Simulation summary

Formula & Space group & Theory & ion-clamped dielectric constant & Optical index n & Linear birefringence & Reflectance R (hν < Eg) & Electronic polarizability αe [Å³ per formula unit] \\
\hline
trigonal CaO₆SnTe & #163 & HSE & 3.24 & 1.80 & 0.170 & 0.081 & 12.3 \\